First-principles data

TlCd₂AuS₄ (I4/m) / r²SCAN / mass per unit volume: 6.59 g/cm³ / signed distance to the hull of all other phases (positive above): 96 meV atom⁻¹ / crystal binding energy relative to isolated atoms: 2.87 eV atom⁻¹
amorphous Ge₂₂As₃₂Te₇.₈Se₃₈.₂ (at.%) / a learned potential / ρ_mass: 4.463 g/cm³ / atomic number density: 33.561 atoms/nm³ / mean coordination number: 2.783
Cd₆SnSiNF (F-43m) / r²SCAN / mass per unit volume: 7.056 g/cm³ / avg. NN distance rNN: 2.493 angstrom / lattice constant a: 9.299 angstrom / average distance from the Cd site to its 2 nearest neighbors: 2.325 angstrom
YCu₄Ga (Cmmm) / r²SCAN / mass per unit volume: 7.63 g/cm³ / signed distance to the hull of all other phases (positive above): -10 meV atom⁻¹ / crystal binding energy relative to isolated atoms: 4.08 eV atom⁻¹ / electronic density of states at the Fermi level N(EF): 0.43 per eV per atom